{"compound": "Tutton salt Cs2Zn(SO4)2·6H2O", "method": "DFT (r2SCAN)", "V/N [Å³ per atom]": 11.7}
{"compound": "ZrSn2S6", "space_group": "P-31c", "method": "rev-vdW-DF2", "V/N [Å³ per atom]": 23.2}